Simulation summary

According to HSE06, monoclinic Ag2SnTe3 [Cc, #9] has a unit-cell volume of 812.4 Å³ and a number of atoms in the cell of 24.
According to r2SCAN+rVV10, tetragonal TaPb [P4/mmm, #123] has a unit-cell volume (10 atoms) of 236.4 Å³.
According to AM05, orthorhombic ScZnRhO4 [Imma, #74] has a unit-cell volume (Z = 4) of 316.0 Å³.
At the PBEsol level, tetragonal WSi [P4/nmm, #129] shows a unit-cell volume (Z = 2) of 55.62 Å³.
According to r2SCAN, HgZnSSe [Pmm2] has a unit-cell volume of 96.79 Å³ and a number of formula units Z of 1.
At the r2SCAN level, CaTiIrGa [F-43m] shows a unit-cell volume (Z = 4) of 265.1 Å³ and a volume per atom of 16.57 Å³.
According to PET-OMat-S (machine-learned potential), tetragonal MgZnO2 [P-4m2, #115] has a unit-cell volume of 98.60 Å³ and a number of atoms in the cell of 8.
At the PET-OMat-S (machine-learned potential) level, tetragonal Ti3Si2 [P4/mbm, #127] shows a unit-cell volume (Z = 2) of 153.1 Å³.
At the r2SCAN+rVV10 level, monoclinic PbCr2S4 [P2/m, #10] shows a unit-cell volume of 145.9 Å³ and a number of formula units Z of 1.
At the HSE06 level, tetragonal MoPt2Co [P4/mmm, #123] shows a unit-cell volume of 58.14 Å³, a number of atoms in the cell of 4 and a volume per atom of 14.54 Å³.
According to PBE, monoclinic Y2O2(TeO3) [P2_1, #4] has a unit-cell volume of 240.6 Å³ and a number of atoms in the cell of 16.
According to r2SCAN+rVV10, LaAg2BiTe4 [P2/m] has a unit-cell volume of 240.9 Å³ and a number of atoms in the cell of 8.
According to r2SCAN, monoclinic niobium tin carbide [C2/m, #12] has a unit-cell volume (8 atoms) of 129.0 Å³.
According to HSEsol, sperrylite (platinum diarsenide) has a unit-cell volume of 209.3 Å³ and a number of atoms in the cell of 12.
According to SevenNet-l3i5 (machine-learned potential), rhombohedral La2HgSnO6 [R-3, #148] has a unit-cell volume (hexagonal axes, 30 atoms) of 472.3 Å³ and a volume per atom of 15.74 Å³.
According to PET-MAD-S 1.6+D3(BJ) (machine-learned potential), rhombohedral sodium tetrafluoroantimonate [R-3m, #166] has a unit-cell volume (hexagonal axes) of 250.7 Å³ and a number of atoms in the cell of 18.
At the PBEsol level, HfRh3 [Pm-3m] shows a unit-cell volume (Z = 1) of 59.06 Å³ and a volume per atom of 14.77 Å³.
At the MACE-MPA-0 (machine-learned potential) level, monoclinic Ag2In2TeSe3 [C2, #5] shows a unit-cell volume of 489.1 Å³ and a number of formula units Z of 2.
At the r2SCAN level, MnH2 [I4/mmm] shows a unit-cell volume of 37.08 Å³ and a number of atoms in the cell of 6.
At the r2SCAN+U+rVV10 level, monoclinic BaFe2I8 [C2/m, #12] shows a unit-cell volume (22 atoms) of 961.2 Å³.
At the r2SCAN level, tetragonal B4P2NSb [P-4m2, #115] shows a unit-cell volume of 92.55 Å³ and a number of atoms in the cell of 8.
According to r2SCAN, monoclinic K3NaH2O2Cl2 [Pm, #6] has a unit-cell volume of 197.4 Å³ and a number of formula units Z of 1.
According to r2SCAN, monoclinic Ge6SSe4Te [Cm, #8] has a unit-cell volume (Z = 2) of 578.5 Å³ and a volume per atom of 24.10 Å³.
At the r2SCAN level, orthorhombic Ra3SnS [Pnma, #62] shows a unit-cell volume (20 atoms) of 922.2 Å³.